First-principles data

Al2 Mg1 Pd4 Y1 (R-3m) by r2SCAN -> energy above the hull (EAH) 56 meV/atom, atomization energy per atom 4.52 eV/atom, density of states at the Fermi level 0.41 per eV per atom, bare linear specific-heat coefficient γb 7.84 mJ/(mol K²), mass density 7.32 g cm⁻³